Simulation summary

According to HSE06 + SOC, As2Se3 (#2) has an intrinsic thermopower along the most conductive direction at 900 K of -245 μV K⁻¹, an undoped Seebeck coefficient along the second-best conducting direction at 900 K of -78 μV K⁻¹ and a thermopower S at 900 K (undoped, direction of third-highest electrical conductivity) of 21 μV K⁻¹.
At the r2SCAN+rVV10 level, CuPd(110) on Hf-ended SrHfO3(010) (orthorhombic perovskite structure) shows an equilibrium interface separation d_eq of 2.09 Å.
According to r2SCAN meta-GGA, VH2 (#139) has a magnetization M of 0.00 Bohr magnetons per atom.
According to r2SCAN meta-GGA, ReV (#221) has a shortest V–Re bond length of 2.62 Å.
According to r2SCAN+rVV10, Cd2CaCl6 (#146) has an effective mass of conduction electrons within the a–b plane of 0.45 m_e and an electron effective mass m_e* along the c direction of 0.56 m_e.
According to r2SCAN meta-GGA, SnInTa4B4 (#187) has a volume of 13.4 Å3/atom.
According to r2SCAN meta-GGA, Ga3Ni4Ca2Ge (#115) has a plasma energy of 4.25 eV, a r.m.s. Fermi speed of 4.45 ×10⁵ m/s, an electrical resistivity times electron MFP of 13.4 ×10⁻¹⁶ Ω m², a ħω_p,min of 3.25 eV, an ω_p,max of 4.67 eV and a resistivity × MFP along the best axis of 10.9 ×10⁻¹⁶ Ω m².
At the SevenNet-l3i5 (machine-learned potential) level, Sn2AuInCu2 (#115) shows a lowest zone-centre optic mode frequency (negative when imaginary) of 17.38 cm⁻¹.